LiZnCrF6 [P42nm]; r²SCAN+U; cell volume (18 atoms): 194.9 Å³
MoCu3S4 [P-42m]; r2SCAN meta-GGA; cell volume: 151.4 Å³; number of formula units Z: 1
ilmenite CdSnO3; DFT (PBEsol); unit cell volume (hexagonal axes, 30 atoms): 389.3 Å³; volume per atom: 12.98 Å³
face-centered cubic Pd; DFT (PBEsol); unit cell volume (4 atoms): 58.10 Å³